{"formula": "β-Y2Si2O7", "sg": "C2/m", "case": "electrons", "xc": "r²SCAN with spin–orbit coupling", "highest power factor over relaxation time (300 K) [×10¹⁰ W/(m K² s)]": 3.1, "highest power factor over relaxation time (600 K) [×10¹⁰ W/(m K² s)]": 9.8, "highest power factor over relaxation time (900 K) [×10¹⁰ W/(m K² s)]": 18}